Simulation summary

| Crystal | Symmetry | System | Method | Total magnetic moment per atom [μB per atom] | measured |
|---|---|---|---|---|---|
| Hf3Ti2Sn | No. 65 | - | r2SCAN | 0.00 | - |
| Y2O3 | No. 146 | - | r2SCAN | 0.00 | - |
| Rb2U2PuTe6 | No. 12 | - | r2SCAN+rVV10 | 0.00 | - |
| Mo10Fe4Al | No. 38 | - | PBE | 0.21 | - |
| La10Ga3As3 | No. 189 | - | r2SCAN | 0.05 | - |
| Ga5As3S3 | Pmm2 | - | r2SCAN+rVV10 | 0.00 | - |
| Sc5Ti3N8 | No. 166 | - | r2SCAN | 0.00 | - |
| CaLa2Pt | No. 160 | - | r2SCAN | 0.03 | - |
| ZnFeP2O7 | P21/c | - | r2SCAN+U | 0.00 | - |
| Nb2Mo2C3 | No. 12 | - | PBEsol | 0.00 | - |
| FeSb | Pmma | - | r2SCAN+rVV10 | 1.32 | - |
| YMn9Fe3 | No. 12 | - | r2SCAN | 0.09 | - |
| ScWCr | No. 74 | - | r2SCAN | 0.00 | - |
| MnFeGe | No. 59 | - | r2SCAN | 0.00 | - |
| BaYCo4O7 | No. 36 | - | r2SCAN+U | 0.00 | - |
| CuMnTeS | No. 156 | - | r2SCAN | 0.00 | - |
| OsF5 | No. 14 | - | r2SCAN+rVV10 | 0.00 | - |
| inverse weberite MnFeF5·2H2O | - | - | r2SCAN+U | 0.00 | saturation moment per atom = 0.192 μB (powder, spontaneous moment, low temperature, magnetization) |
| RbCuUTe3 | No. 63 | - | r2SCAN+rVV10 | 0.00 | - |
| Hg2GeSiP4 | No. 82 | - | r2SCAN+rVV10 | 0.00 | - |
| Sc2Cr4Fe3C3 | C2/c | - | r2SCAN | 0.00 | - |
| BeMnAl2O6 | No. 33 | - | HSE06 | 0.00 | - |
| MnPt2O6 | No. 162 | - | r2SCAN | 0.00 | - |
| Li3RhO4 | Cmmm | +1% biaxial strain in the (010) plane | revPBE0 | 0.00 | - |